DFT results

r²SCAN+rVV10 run on Cc BiScO3(010) on F-43m ZnSe(110) finished: work of separation = 0.660 J/m², shortest distance across = 1.93 Å
r²SCAN with the coupling to phonons run on La3MgN [Pm-3m] finished: Sommerfeld coefficient γ in r2SCAN, with any correction for spin-orbit coupling = 16.20 mJ/(mol K²)
r²SCAN+rVV10 run on CuGaTeSe [I212121] finished: electrons per atom (filled shells, Cu 3d) = 9.8, band centre from the valence band top (filled shells, Cu 3d) = -2.17 eV, electrons per atom (filled shells, Ga 4s) = 1.1, band centre from the valence band top (filled shells, Ga 4s) = -7.62 eV, electrons per atom (filled shells, Ga 4p) = 1.8, electrons per atom (filled shells, Te 5s) = 1.7
r2SCAN run on Ta6CrMn5 [Cmmm] finished: log moment slope with log volume = 16.6, hydrostatic bulk modulus = 247 GPa